[r2SCAN] CaInSn (P63/mmc): Fermi-level DOS projected onto Ca 3d orbitals (per eV per Ca atom) = 0.091, Fermi-level DOS projected onto In 5s orbitals (per eV per In atom) = 0.047, Fermi-level DOS projected onto In 5p orbitals (per eV per In atom) = 0.051, Fermi-level DOS projected onto Sn 5s orbitals (per eV per Sn atom) = 0.018, Fermi-level DOS projected onto Sn 5p orbitals (per eV per Sn atom) = 0.072
[r²SCAN+rVV10] Y4NCl6 (Pbam): Fermi-level DOS projected onto Y 4d orbitals (per eV per Y atom) = 0.57, Fermi-level DOS projected onto N 2p orbitals (per eV per N atom) = 0.047, Fermi-level DOS projected onto Cl 3p orbitals (per eV per Cl atom) = 0.046
[r2SCAN] HoPd2Ge (Pnma): Fermi-level DOS projected onto Ho 5d orbitals (per eV per Ho atom) = 0.38, Fermi-level DOS projected onto Pd 4d orbitals (per eV per Pd atom) = 0.15, Fermi-level DOS projected onto Ge 4s orbitals (per eV per Ge atom) = 0.016, Fermi-level DOS projected onto Ge 4p orbitals (per eV per Ge atom) = 0.33
[r2SCAN] YCu₁₀Zn₂ (Fmmm, orthorhombic): Fermi-level DOS projected onto Y 4d orbitals (per eV per Y atom) = 0.79, Fermi-level DOS projected onto Cu 3d orbitals (per eV per Cu atom) = 0.099, Fermi-level DOS projected onto Zn 3d orbitals (per eV per Zn atom) = 0.011
[r2SCAN] ZrTaZn₄ (F4̄3m, cubic): Fermi-level DOS projected onto Zr 4d orbitals (per eV per Zr atom) = 0.82, Fermi-level DOS projected onto Ta 5d orbitals (per eV per Ta atom) = 1.31, Fermi-level DOS projected onto Zn 3d orbitals (per eV per Zn atom) = 0.015
[r2SCAN] CaMg3In2 (C2/m): Fermi-level DOS projected onto Ca 3d orbitals (per eV per Ca atom) = 0.39, Fermi-level DOS projected onto In 5s orbitals (per eV per In atom) = 0.046, Fermi-level DOS projected onto In 5p orbitals (per eV per In atom) = 0.64
[r2SCAN] ζ-FeZn₁₃: Fermi-level DOS projected onto Fe 3d orbitals (per eV per Fe atom) = 0.88, Fermi-level DOS projected onto Zn 3d orbitals (per eV per Zn atom) = 0.006
[r2SCAN] Pd₁₂Au₆Sn (R3̄, rhombohedral): Fermi-level DOS projected onto Pd 4d orbitals (per eV per Pd atom) = 0.71, Fermi-level DOS projected onto Au 5d orbitals (per eV per Au atom) = 0.13, Fermi-level DOS projected onto Sn 5s orbitals (per eV per Sn atom) = 0.067, Fermi-level DOS projected onto Sn 5p orbitals (per eV per Sn atom) = 0.22
[r2SCAN] Ti₃SnO (Cmcm, orthorhombic): Fermi-level DOS projected onto Ti 3d orbitals (per eV per Ti atom) = 1.02, Fermi-level DOS projected onto Sn 5s orbitals (per eV per Sn atom) = 0.021, Fermi-level DOS projected onto Sn 5p orbitals (per eV per Sn atom) = 0.14, Fermi-level DOS projected onto O 2p orbitals (per eV per O atom) = 0.061
[r2SCAN] Ta₂MnFe₃ (P6₃/mmc, hexagonal): Fermi-level DOS projected onto Ta 5d orbitals (per eV per Ta atom) = 0.76, Fermi-level DOS projected onto Mn 3d orbitals (per eV per Mn atom) = 0.77, Fermi-level DOS projected onto Fe 3d orbitals (per eV per Fe atom) = 0.57
[r2SCAN] ScNiIrGa (I4̄m2, tetragonal): Fermi-level DOS projected onto Sc 3d orbitals (per eV per Sc atom) = 0.32, Fermi-level DOS projected onto Ni 3d orbitals (per eV per Ni atom) = 0.32, Fermi-level DOS projected onto Ir 5d orbitals (per eV per Ir atom) = 0.21, Fermi-level DOS projected onto Ga 4s orbitals (per eV per Ga atom) = 0.024, Fermi-level DOS projected onto Ga 4p orbitals (per eV per Ga atom) = 0.24
[r2SCAN] CaLa₂Rh₄As₃ (P4̄m2, tetragonal): Fermi-level DOS projected onto Ca 3d orbitals (per eV per Ca atom) = 0.068, Fermi-level DOS projected onto La 5d orbitals (per eV per La atom) = 0.27, Fermi-level DOS projected onto La 4f orbitals (per eV per La atom) = 0.054, Fermi-level DOS projected onto Rh 4d orbitals (per eV per Rh atom) = 0.33, Fermi-level DOS projected onto As 4s orbitals (per eV per As atom) = 0.013, Fermi-level DOS projected onto As 4p orbitals (per eV per As atom) = 0.19